Computed values

With DFT (r2SCAN), we obtain for WMo2N6 (space group P63/mmc, #194) a formation enthalpy of -0.39 eV atom⁻¹.
With r2SCAN+rVV10, we obtain for C11H6O4 (space group P-1) a me* of 12.00 m_0.